formula & space group & system & method & median mean free path Λ of thermal energy carriers [nm] & median group speed of heat-conducting phonon modes [km/s] & median lifetime of heat-carrying phonons [ps] \\
\hline
CrPS4 & C2/m & at 600 K & r²SCAN+rVV10 & 37 & 3.0 & 12 \\
Sr3Si2As4 & No. 15 & temperature: 600 K & r²SCAN+rVV10 & 17 & 2.3 & 5.7 \\
RhSbTe & No. 198 & temperature: 300 K & r2SCAN & 74 & 2.4 & 28 \\
CuNi3O4 (copper nickel oxide) & No. 65 & temperature: 300 K & r²SCAN+U & 71 & 3.3 & 16 \\
filled skutterudite ThRu4P12 & - & temperature: 600 K & r2SCAN & 14 & 3.5 & 5.0 \\
Mg2TiSnO6 (magnesium titanium tin oxide) & No. 146 & temperature: 300 K & r2SCAN & 73 & 4.3 & 13 \\
SrSiO3 & No. 33 & temperature: 300 K & r2SCAN & 36 & 2.9 & 11 \\
Lu2CCl2 & No. 166 & temperature: 300 K & r²SCAN+rVV10 & 56 & 2.4 & 16 \\
CdP2 & I4122 & at 300 K & r2SCAN & 100 & 2.4 & 36 \\
In2SbAs & P-4m2 & at 600 K & r²SCAN+rVV10 & 84 & 2.0 & 44 \\
PdP2 & C2/c & at 300 K & r2SCAN & 200 & 3.1 & 64 \\
Tm6UO12 (thulium uranium oxide) & No. 148 & temperature: 300 K & r2SCAN & 69 & 2.6 & 20 \\